First-principles data

[r2SCAN] Y2Zn3 (Cmcm), (170) surface: E_vac − E_F = 3.6 eV